Calculated properties

crystal, space group, method, result
Mo2 S2 Se4 W1, P3m1, r2SCAN+rVV10, "electrons per atom (filled shells, S 3p) 4.3; band centre from the valence band top (filled shells, S 3p) -4.24 eV"
NbVW6, Cmmm, r²SCAN, "electrons per atom (filled shells, Nb 4d) 4.3; band centre from the Fermi level (filled shells, Nb 4d) -2.57 eV; electrons per atom (filled shells, V 3d) 3.9; band centre from the Fermi level (filled shells, V 3d) -1.76 eV; electrons per atom (filled shells, W 5d) 4.9; band centre from the Fermi level (filled shells, W 5d) -2.67 eV"
barium lutetium telluride BaLu₂Te₄, Pnma, r2SCAN+rVV10, "electrons per atom (filled shells, Ba 5p) 6.0; band centre from the valence band top (filled shells, Ba 5p) -13.39 eV; electrons per atom (filled shells, Lu 5d) 1.9; electrons per atom (filled shells, Lu 4f) 14; band centre from the valence band top (filled shells, Lu 4f) -5.17 eV; electrons per atom (filled shells, Te 5s) 1.7"
La6SnSb, P4/mmm, r²SCAN, "electrons per atom (filled shells, La 5d) 2.3; band centre from the Fermi level (filled shells, La 5d) -1.24 eV; electrons per atom (filled shells, La 4f) 0.1; band centre from the Fermi level (filled shells, La 4f) -0.89 eV; electrons per atom (filled shells, Sn 5s) 1.3; band centre from the Fermi level (filled shells, Sn 5s) -7.08 eV"